First-principles data

Hf2MnFe3 in R-3m by DFT-r2SCAN => cell volume V (hexagonal axes) 263.2 Å³, number of formula units Z 3
NbSe2 in P63/mmc by DFT-r2SCAN => unit cell volume (Z = 4) 278.0 Å³
ordered Au2PbAs0.5PSb0.5 in Cm by DFT-PBE => unit-cell volume (20 atoms) 504.2 Å³
Ag2HgSiOSe3 in Cm by DFT-r2SCAN => unit cell volume (16 atoms) 375.6 Å³
LaAgOS in P4/nmm by DFT-PBE => unit cell volume (Z = 2) 153.8 Å³
PtMoO5 in P21/c by DFT-r2SCAN => cell volume V 311.9 Å³, number of atoms in the cell 28, volume per atom 11.14 Å³
MgPt2Bi2 in I4/mmm by DFT-r2SCAN => cell volume V (Z = 2) 215.0 Å³
Zr4Ga2S in C2/m by DFT-r2SCAN => unit-cell volume (Z = 2) 273.0 Å³
Ti2V2Cu in Fmmm by PET-OMat-S (machine-learned potential) => cell volume 290.9 Å³, number of atoms in the cell 20
Cd5ZnSTe5 in P3m1 by PET-OMat-S+D3(BJ) (machine-learned potential) => unit cell volume (Z = 1) 383.0 Å³, volume per atom 31.92 Å³
SbSiSe4 in P-1 by r2SCAN+rVV10 => cell volume V 2184 Å³, number of formula units Z 12, volume per atom 30.33 Å³
AgCd2AlSe4 in I-42m by r2SCAN+rVV10 => unit cell volume 420.6 Å³, number of atoms in the cell 16
PaNiAg4 in Cmcm by DFT-r2SCAN => volume of the conventional unit cell (144 atoms) 2539 Å³
Zn2TiO4 in Imma by DFT-r2SCAN => unit cell volume 302.1 Å³, number of atoms in the cell 28
InSiS in R-3m by r2SCAN+rVV10 => conventional cell volume (hexagonal axes) 419.6 Å³, number of atoms in the cell 18
GeIn2Te4 in R3m by rev-vdW-DF2 => unit cell volume (hexagonal axes, 21 atoms) 629.1 Å³, volume per atom 29.96 Å³
SrBi2ZrO6 in R-3 by DFT-PBEsol => volume of the conventional unit cell (hexagonal axes, Z = 3) 482.8 Å³
Ac3NpO7 in Cmcm by r2SCAN+U => unit-cell volume (Z = 4) 772.2 Å³, volume per atom 17.55 Å³
Ag4CuAu3P4 in I-42m by DFT-HSE06 => unit cell volume 421.2 Å³, number of atoms in the cell 24, volume per atom 17.55 Å³
CaZn2Cu3 in Cmmm by vdW-DF-cx => conventional cell volume 186.4 Å³, number of formula units Z 2, volume per atom 15.53 Å³
MgZrN2 in P3m1 by DFT-r2SCAN => unit cell volume 50.81 Å³, number of atoms in the cell 4, volume per atom 12.70 Å³
TaVNi2B6 in Amm2 by DFT-r2SCAN => cell volume (Z = 2) 166.6 Å³
Ca4ScV2O9 in Fmm2 by PBE+U => conventional cell volume 819.2 Å³, number of atoms in the cell 64
wurtzite ZnO in P63mc by r2SCAN+rVV10 => cell volume V (Z = 2) 46.80 Å³